According to DFT (r2SCAN), Hf2BBi [No. 194] has a reflectance at a wavelength of 450 nm of 50 %, a reflectance at a wavelength of 550 nm of 60 %, a reflectance at a wavelength of 633 nm of 60 % and a reflectance at a wavelength of 650 nm of 59 %. According to DFT (r2SCAN), Ca3Pt2Zn2As4 [No. 164] has a Bader volume averaged over Ca sites of 13.8 Å3, a Bader volume averaged over Pt sites of 26.8 Å3, a Bader volume averaged over Zn sites of 15.4 Å3 and a Bader volume averaged over As sites of 27.0 Å3. According to DFT (PBEsol), BaSr8As6 [R-3] has a CBM effective mass of 0.42 m0. According to DFT (PBEsol), HfZrAg [No. 129] has a lowest zone-centre optic mode frequency (negative when imaginary) of 68.40 cm^-1. According to DFT (r2SCAN), HgCd3S3Te [No. 156] has a cell volume per atom of 28 Å³/atom. At the DFT (r2SCAN) level, La2Pt3P [No. 69] shows an incompressibility of 120 GPa. According to DFT (r2SCAN), Mg2InNbO6 [No. 146] has an optical dielectric constant of 4.18, an ε_ion of 12.5, an index of refraction of 2.05, a Δn of 0.034, a reflectance in the transparent region below the gap of 0.118 and an electronic contribution to the polarizability of 13.8 Å³ per formula unit. According to r²SCAN+rVV10 with HSE06 band edges, interstitial oxygen (O_i) in alpha-GeTe [No. 160] (defect formation energy minimized over growth conditions) (remark: further charges may be stable) has a formation energy at the VBM for charge state 0 of 1.99 eV and a formation energy at the VBM for charge state -2 of 2.12 eV. At the hybrid DFT (HSE06) level, Na2ZnO2 [No. 14] shows a calculated band gap of 3.1 eV. According to r²SCAN+U, Fe15O16 [No. 1] has a depth of the other spin channel's band edge below the valence band maximum of 0.06 eV and a width of the fully spin-polarized energy window above the CBM of 0.17 eV. At the hybrid DFT (HSE06) level, Cl substituting for Se (site 2 of 3) in In4S3Se3 [Cm] (1 in 9) shows a calculated largest Eg near the Fermi energy of 1.600 eV and a calculated HOMO-LUMO gap of 0.000 eV. At the hybrid DFT (HSE06) level, TbCu(SO4)(OH)3 [No. 62] (remark: 4f levels left out) shows a calculated min. direct gap of 4.76 eV.